crystal  symmetry  functional  remark  result
La2CuAu  Pmn21  DFT-r2SCAN  -  volume of the conventional unit cell (8 atoms) 211.3 Å³
CdSiN<sub>2</sub>  No. 160  PET-MAD-S 1.6 (machine-learned potential)  -  volume of the conventional unit cell (hexagonal axes, 12 atoms) 145.5 Å³
Ag<sub>4</sub>Sn  No. 166  r2SCAN+rVV10  -  volume of the conventional unit cell (hexagonal axes) 272.7 Å³; number of formula units Z 3
ThAgAu<sub>2</sub>  No. 225  DFT-r2SCAN  -  volume of the conventional unit cell 350.2 Å³; number of formula units Z 4
AlVO3  R3c  PET-OMat-S (machine-learned potential)  -  volume of the conventional unit cell (hexagonal axes) 291.8 Å³; number of formula units Z 6
SrZn<sub>2</sub>GaAl  No. 107  DFT-r2SCAN  -  volume of the conventional unit cell (Z = 2) 205.3 Å³; volume per atom 20.53 Å³
Tl<sub>3</sub>BiCl<sub>6</sub>  No. 131  DFT-PBE  -  volume of the conventional unit cell (Z = 2) 673.6 Å³
NiAs-type NiTe  -  DFT-r2SCAN  -  volume of the conventional unit cell 73.02 Å³; number of atoms in the cell 4
Hg<sub>2</sub>SeTe  No. 156  PET-OMat-S (machine-learned potential)  -  volume of the conventional unit cell 135.6 Å³; number of formula units Z 1
Cd<sub>2</sub>SeTe  No. 31  SevenNet-0 (machine-learned potential)  -  volume of the conventional unit cell (8 atoms) 264.7 Å³; volume per atom 33.09 Å³
MoAl  Pm-3m  DFT-PBEsol  -  volume of the conventional unit cell (Z = 1) 29.81 Å³
Pd<sub>8</sub>In<sub>3</sub>Sb  No. 187  LAK  -  volume of the conventional unit cell 217.7 Å³; number of atoms in the cell 12; volume per atom 18.14 Å³
WS<sub>2</sub>  No. 8  SevenNet-l3i5+D3(BJ) (machine-learned potential)  -  volume of the conventional unit cell 103.9 Å³; number of formula units Z 2
Ba2Zn4AlGaIn2  Amm2  PET-MAD-S 1.6 (machine-learned potential)  -  volume of the conventional unit cell 476.5 Å³; number of formula units Z 2
HfZrO4  Pm  HSEsol  -  volume of the conventional unit cell 65.90 Å³; number of atoms in the cell 6
Ru<sub>2</sub>IrCuAl<sub>2</sub>  No. 123  DFT-r2SCAN  -  volume of the conventional unit cell (6 atoms) 78.77 Å³
CaLaPtSi  Pm  DFT-HSE06  -  volume of the conventional unit cell 201.3 Å³; number of atoms in the cell 8
ScGaN2  R-3m  PET-OMat-S (machine-learned potential)  -  volume of the conventional unit cell (hexagonal axes) 128.1 Å³; number of atoms in the cell 12
fluorite-type LuH2  Fm-3m  PBE+D3(BJ)  -  volume of the conventional unit cell 122.8 Å³; number of formula units Z 4
YThB<sub>5</sub>  No. 62  DFT-r2SCAN  -  volume of the conventional unit cell 726.3 Å³; number of formula units Z 8; volume per atom 12.97 Å³
SrCaCr<sub>2</sub>Bi<sub>4</sub>  No. 99  DFT-PBE  not the ground state  volume of the conventional unit cell 235.6 Å³; number of atoms in the cell 8
Cu<sub>2</sub>Co<sub>3</sub>O<sub>5</sub>  No. 156  r2SCAN+U  -  volume of the conventional unit cell (Z = 1) 102.3 Å³; volume per atom 10.23 Å³
hydroxyl topaz (Al<sub>2</sub>SiO<sub>4</sub>(OH)<sub>2</sub>)  No. 33  DFT-r2SCAN  -  volume of the conventional unit cell (44 atoms) 354.6 Å³
NbAs<sub>2</sub>  No. 205  DFT-r2SCAN  -  volume of the conventional unit cell 256.6 Å³; number of formula units Z 4